| formula | space group | system | method | remark | result | experiment |
|---|---|---|---|---|---|---|
| (110)-oriented AgInMg₂Se₄ surface | #121 | terminated by Mg₂Se₂ over AgInSe₂, from the bulk band edges | DFT-HSE06 | - | CBM depth below vacuum 4.26 eV | - |
| (101̄1)-oriented Ba₃Mn₂O₈ surface | #166 | terminated by half a layer of Ba over Ba and O | r2SCAN+U | - | E_surf 0.66 J/m2 | - |
| CaHOF | R3m | - | DFT-PBEsol | - | lowest zone-center optical phonon frequency (negative if imaginary) 231.1 cm⁻¹; mean high-frequency relative permittivity 2.321; directionally averaged long-wavelength refractive index 1.523; extraordinary minus ordinary refractive index -0.057 | - |
| Ga₃Sr₂Zn | #8 | - | DFT-r2SCAN | - | electric field gradient V_zz at Zn 2.66 ×10²¹ V/m²; (V_xx − V_yy)/V_zz at the Zn site 0.35; Zn quadrupolar coupling constant C_Q (absolute value) 7.86 MHz; maximum zinc nuclear quadrupole resonance (NQR) frequency 2.30 MHz | - |
| C₂Zr₃ | #70 | - | DFT-r2SCAN | - | imaginary dielectric function ε_2 (interband only) at 3 eV 10; imaginary dielectric function ε_2 (interband only) at 5 eV 9.4 | - |
| InLaTl₂ | #123 | - | DFT-r2SCAN | - | volume 28.3 Å³/atom | - |
| Ce₂Ir₇ | #166 | - | DFT-r2SCAN | metallic, and in good metals electrons carry most of the heat | Pugh ratio (K/G) 2.74; longitudinal wave velocity 4.53 km/s; transverse speed of sound 2.24 km/s; mean sound velocity v_m 2.52 km/s; Debye temperature 288 K; theoretical minimum κ_L 0.74 W m⁻¹ K⁻¹ | - |
| Mo₂NbO₆ | #102 | - | r2SCAN+U | - | mean atoms-in-molecules (AIM) basin volume for Nb 9.0 Å3; mean atoms-in-molecules (AIM) basin volume for Mo 11.4 Å3; mean atoms-in-molecules (AIM) basin volume for O 12.4 Å3 | - |
| CuFeNi₆ | #187 | - | DFT-r2SCAN | - | elastic constant C11 333 GPa; elastic constant C12 164 GPa; elastic constant C13 118 GPa; elastic constant C33 390 GPa; elastic constant C44 69.1 GPa | - |
| AuC₂SZr₄ | #187 | - | DFT-r2SCAN | - | theoretical electronic band gap 0.00 eV | - |
| Tl3VO4 | Imm2 | - | DFT-r2SCAN | - | shear modulus μ 11.2 GPa; Young's modulus E 29.6 GPa; Poisson's ratio 0.32; crystallographic density D_x 7.68 g/cm3; bulk modulus −V(∂P/∂V) 25.7 GPa; A_U 0.55 | - |
| chlorargyrite (AgCl) | - | point defect Va_Ag, at the allowed chemical potentials that minimize its formation energy | r2SCAN with HSE06 band edges | further charges may be stable; The perfect crystal gains by a distortion that a defect or a carrier set off in another calculation, so it is probably unstable at 0 K, and these numbers are for the undistorted form | defect formation energy at mid-gap 0.19 eV | - |
| C₆H₄N₂O₇ | #4 | - | r2SCAN+rVV10 | - | conduction-band effective mass along a 1.6 m_e | - |
| Fe₂GaMoN | #123 | - | DFT-r2SCAN | - | normalized volume derivative of the magnetic moment, (V/M)(dM/dV) 1.33; bulk modulus −V(∂P/∂V) 211 GPa | - |
| Ag₂AsO₈PSr₂ | #38 | - | MACE-MPA-0 (machine-learned potential) | - | volume 15.3 Å³/atom | - |
| Ba2CuO3 | Immm | - | PBEsol+U | without LO-TO splitting | highest Γ-point phonon frequency 433 cm⁻¹ | - |
| Hf₂In | #194 | - | BEEF-vdW | - | heat of formation -0.06 eV/atom | - |
| (011̄2)-oriented B₁₃O₆S₉ surface | #150 | - | r2SCAN+rVV10 | - | E_surf 0.59 J/m2 | - |
| (001)-oriented SiTe₂ surface | #122 | terminated by Si over 2 Te, from the bulk band edges | r2SCAN+rVV10 | - | valence band maximum below the vacuum level 5.68 eV | - |
| As₄CeNpSr₂ | #10 | - | r2SCAN+rVV10 | - | hole effective mass m_h* at 2° from [001] 0.75 m_e; hole effective mass along the b axis 0.80 m_e; effective mass of holes at 2° to the bc-plane normal 5.5 m_e | - |
| BaCo₈P₄ | #87 | - | DFT-r2SCAN | - | number of 5p electrons per barium atom in filled states 6.0; barium 5p band centre (filled states only, Fermi level at zero) -13.35 eV; number of 3d electrons per cobalt atom in filled states 7.9; cobalt 3d band centre (filled states only, Fermi level at zero) -2.11 eV; number of 3p electrons per phosphorus atom in filled states 3.9; phosphorus 3p band centre (filled states only, Fermi level at zero) -4.96 eV | - |
| Si₄V₃Zr₂ | #62 | - | DFT-r2SCAN | - | mean specific surface energy of the Wulff polyhedron 2.27 J/m2; dominant facet family's share of the equilibrium crystal shape (ECS) area 19 %; equilibrium crystal shape (ECS) flatness 1.037; elongation of the equilibrium crystal habit 1.01; particle sphericity from the Wulff construction 0.96; formation energy of a 5 nm nanoparticle -0.561 eV/atom | - |
| ordered In₀.₅Ga₀.₅As | #31 | - | DFT-HSE06 | - | theoretical smallest direct band-gap energy E_g,dir 0.69 eV; bandgap calculated with spin–orbit coupling (SOC) 0.62 eV | In0.5Ga0.5As (alloy, F-43m): band gap = 0.72 eV (polycrystal, 300 K, direct, n = 5e16 to 2.5e18 cm-3, photoconductivity) |
| Y2Pd4SnGe3 | P-4m2 | - | DFT-r2SCAN | - | elastic constant C11 149 GPa; elastic constant C12 83.9 GPa; elastic constant C13 112 GPa; elastic constant C33 159 GPa; elastic constant C44 38.0 GPa; elastic constant C66 38.7 GPa | - |
| AgAlCd₂S₄ | #121 | - | DFT-r2SCAN | - | 298 K rms displacement ⟨u_c²⟩^(1/2) of sulfur atoms 0.117 Å; S RMS displacement ⊥ c at 298 K 0.112 Å | - |
| Ag₃CeCs₂F₁₂ | #5 | - | DFT-r2SCAN | - | first-neighbor distance r(Ag–F) 2.07 Å; first-neighbor distance r(Ce–F) 2.16 Å; first-neighbor distance r(Cs–F) 3.04 Å | - |
| AgGaHg₂S₄ | #121 | - | DFT-r2SCAN | - | F_vib including zero-point energy at 50 K 29 meV atom⁻¹; F_vib including zero-point energy at 100 K 22 meV atom⁻¹; F_vib including zero-point energy at 200 K -4 meV atom⁻¹; F_vib including zero-point energy at 298 K -40 meV atom⁻¹; F_vib including zero-point energy at 600 K -193 meV atom⁻¹; F_vib including zero-point energy at 1000 K -455 meV atom⁻¹ | - |
| crystalline Ta₃AlN₄/HfO₂ stack, with 2 O/nm² at the interface | - | - | DFT-r2SCAN | a learned potential made the glass | vacuum work function of the separated metal slab 5.362 eV; unrelaxed W_ad 3.027 J/m2 | - |
| C₆FeKLaN₆ | #163 | - | DFT-r2SCAN | - | electric field gradient V_zz at N -5.21 ×10²¹ V/m²; (V_xx − V_yy)/V_zz at the N site 0.04; N quadrupolar coupling constant C_Q (absolute value) 2.57 MHz; maximum nitrogen nuclear quadrupole resonance (NQR) frequency 1.95 MHz | - |
| ClGaTe | #58 | - | r2SCAN+rVV10 | - | electric field gradient V_zz at Cl 17.1 ×10²¹ V/m²; (V_xx − V_yy)/V_zz at the Cl site 0.00; Cl quadrupolar coupling constant C_Q (absolute value) 33.9 MHz; maximum chlorine nuclear quadrupole resonance (NQR) frequency 16.9 MHz | - |
| Cl₆NbRb₂Tl | #87 | - | r2SCAN+rVV10 | - | E_hull 59 meV atom⁻¹; energy of cohesion 3.65 eV/atom; crystallographic density D_x 3.67 g/cm3; energy of formation including the spin-orbit interaction -1.769 eV/atom | - |
| ordered LaIn₀.₂₅Ga₀.₇₅ | #166 | - | DFT-r2SCAN | - | number of 5p electrons per indium atom in filled states 1.8; indium 5p band centre (filled states only, Fermi level at zero) -1.51 eV; number of 4s electrons per gallium atom in filled states 1.2; gallium 4s band centre (filled states only, Fermi level at zero) -5.86 eV; number of 4p electrons per gallium atom in filled states 1.9; gallium 4p band centre (filled states only, Fermi level at zero) -1.40 eV | - |